First-principles data

When KFe(NO3)(PO4) (P-1, triclinic) is calculated with r2SCAN+U, the hole effective mass mh* at 3° from [010] is 2.2 mₑ and the effective mass of holes at 2° to the a-axis is 19 mₑ. We ran HSE on ScIn2CrO6 (R3, rhombohedral) and found that its theoretical band-gap energy is 3.58 eV. We ran r2SCAN and HSE06 on BaGd2PdO5 (P4/mbm, tetragonal) and found that its wavenumber of the highest-lying longitudinal polar phonon is 707 cm-1. We ran r²SCAN on LuFe2 (P63/mmc) and found that its electric field gradient (EFG) Vzz at lutetium nuclei is -1.34 ×10²¹ V/m², its ηQ(Lu) is 0.00, its Lu quadrupolar coupling magnitude is 113 MHz and its highest nuclear quadrupole resonance frequency of lutetium is 24.3 MHz. When a TiS3(001) [P2_1/m]/SrCl2(110) [Fm-3m] stack is calculated with r2SCAN+rVV10, the separation work is 0.32 J/m2, the shortest nearest-neighbour distance across the interface is 3.21 Å and the interface dipole potential step ΔV is -0.08 eV. We ran r2SCAN+U on CuCoV4O12 (P1, triclinic) and found that its modulus of rigidity (G) is 32.8 GPa, its Young modulus is 85.0 GPa, its Poisson's ratio is 0.30, its calculated density is 3.63 g cm⁻³, its bulk modulus (K) is 67.4 GPa and its elastic anisotropy index Aᵁ is 0.38. When HfNiAl3 (Pnma, orthorhombic) is calculated with r²SCAN, the ωp is 3.27 eV, the Fermi-surface rms average of vF is 4.19 ×10⁵ m/s, the bulk resistivity × electron mean free path is 20.3 ×10⁻¹⁶ Ω m², the lowest Drude plasma frequency is 2.52 eV, the largest principal value of ωp is 4.39 eV and the ρλ product along the best axis is 11.6 ×10⁻¹⁶ Ω m². We ran r²SCAN on the C_Al-Si_Al complex in alpha-Al2O3 and found that its E_bind (C_Al^{••} + Si_Al^{•} → (C_Al–Si_Al)^{•••}, > 0 is attractive) is -0.13 eV, its E_bind (C_Al^{•} + Si_Al^{•} → (C_Al–Si_Al)^{••}, > 0 is attractive) is 0.41 eV, its E_bind (C_Al^{×} + Si_Al^{•} → (C_Al–Si_Al)^{•}, > 0 is attractive) is 0.74 eV and its E_bind (C_Al′ + Si_Al^{•} → (C_Al–Si_Al)^{×}, > 0 is attractive) is 1.08 eV.